DFT results

Ni₉Se₈ (Fm3̄m); HSE06; calculated band gap: 0.0 eV